Calculated properties

formula	space group	method	result
cubic Ba4Ni	Pm-3m, no. 221	MACE-MPA-0 (machine-learned potential)	conventional cell volume (Z = 1) 257.3 Å³
hexagonal Rh2PbBi	P-6m2, no. 187	DFT-r2SCAN	conventional cell volume 83.16 Å³; number of formula units Z 1; volume per atom 20.79 Å³